Calculated properties

[PBEsol] ordered Hg0.5Mg0.5S0.25Te0.5Se0.25 [Amm2, no. 38]: lowest Γ-point phonon frequency excluding acoustic modes (imaginary reported as negative) = 20.12 1/cm
[HSE06] silver aluminum telluride (AgAlTe2) [P4_2/m, no. 84]: lowest Γ-point phonon frequency excluding acoustic modes (imaginary reported as negative) = 30.17 1/cm